DFT results

* Mg3Pd (No. 225): r2SCAN, from the optical spectrum Drude plasma energy ħω_p 7.53 eV
* Sr3Ag4I (No. 166): r2SCAN+rVV10, from the optical spectrum Drude plasma energy ħω_p 3.73 eV
* ZrRuSi (No. 189): r2SCAN, from the optical spectrum Drude plasma energy ħω_p 4.05 eV
* ScBeB (No. 194): r2SCAN, from the optical spectrum Drude plasma energy ħω_p 3.84 eV
* Rb4Au7Tl2 (No. 166): r2SCAN, from the optical spectrum Drude plasma energy ħω_p 2.30 eV
* BaMg2CoH8 (No. 164): r2SCAN+rVV10, from the optical spectrum Drude plasma energy ħω_p 2.76 eV
* Ti2SnC MAX phase (P63/mmc): r2SCAN, from the optical spectrum Drude plasma energy ħω_p 4.63 eV
* Rh5CdZnIn37 (P4), wavelength: 633, thickness: 10: r2SCAN, from the optical spectrum Drude plasma energy ħω_p 2.92 eV
* CaHf2SeS3 (Pm): r2SCAN, from the optical spectrum Drude plasma energy ħω_p 3.95 eV
* Ni2HgIn9 (No. 191): r2SCAN, from the optical spectrum Drude plasma energy ħω_p 3.78 eV
* Li3MgPd2Si2 (No. 115): r2SCAN, from the optical spectrum Drude plasma energy ħω_p 6.92 eV
* CuAu2Zn (No. 225): r2SCAN, from the optical spectrum Drude plasma energy ħω_p 9.43 eV
* SrMg2Ir2 (No. 139), wavelength: 633, thickness: 10: r2SCAN, from the optical spectrum Drude plasma energy ħω_p 1.58 eV
* SrSb4 (No. 229): r2SCAN+rVV10, from the optical spectrum Drude plasma energy ħω_p 6.79 eV
* Ca2AcCu3O6 (No. 12): r2SCAN+rVV10, from the optical spectrum Drude plasma energy ħω_p 3.76 eV
* CaTl2Bi (No. 225), wavelength: 300, thickness: 10: PBEsol, from the optical spectrum Drude plasma energy ħω_p 5.60 eV
* Ca3Pd (Cmcm), wavelength: 633, thickness: 10: PBEsol, from the optical spectrum Drude plasma energy ħω_p 2.54 eV
* C15 CaAl2 (Fd-3m), wavelength: 250, thickness: 10: PBEsol, from the optical spectrum Drude plasma energy ħω_p 5.86 eV
* CaMgAl (Imma), wavelength: 300, thickness: 10: PBEsol, from the optical spectrum Drude plasma energy ħω_p 5.21 eV
* Sc2Sn7 (No. 119): r2SCAN, from the optical spectrum Drude plasma energy ħω_p 4.71 eV
* YCu2Sn2 (No. 129): r2SCAN, from the optical spectrum Drude plasma energy ħω_p 4.81 eV
* yttrium tritelluride (YTe3) (No. 63): r2SCAN+rVV10, from the optical spectrum Drude plasma energy ħω_p 5.96 eV
* Au2Ga2Sb (No. 139), wavelength: 633, thickness: 10: PBEsol, from the optical spectrum Drude plasma energy ħω_p 7.31 eV
* ZrSBr (No. 59), wavelength: 633, thickness: 10: PBE, from the optical spectrum Drude plasma energy ħω_p 3.54 eV
* Hf2Zr2C3Cl2 (No. 164): r2SCAN+rVV10, from the optical spectrum Drude plasma energy ħω_p 2.99 eV
* Bi2Ti2PoS4 (No. 187): r2SCAN+D4, from the optical spectrum Drude plasma energy ħω_p 5.82 eV
* BaMg2PbSn (No. 129), wavelength: 633, thickness: 10: r2SCAN+rVV10, from the optical spectrum Drude plasma energy ħω_p 4.37 eV
* HfNiP (Pnma): r2SCAN, from the optical spectrum Drude plasma energy ħω_p 2.76 eV
* Cu3Se2 (P-421m): r2SCAN, from the optical spectrum Drude plasma energy ħω_p 2.46 eV
* YB5C (No. 99), wavelength: 633, thickness: 10: PBEsol, from the optical spectrum Drude plasma energy ħω_p 5.89 eV
* HfRhGa (No. 189): r2SCAN, from the optical spectrum Drude plasma energy ħω_p 3.34 eV
* palladium diantimonide (PdSb2) (No. 225), wavelength: 633, thickness: 10: PBEsol, from the optical spectrum Drude plasma energy ħω_p 4.93 eV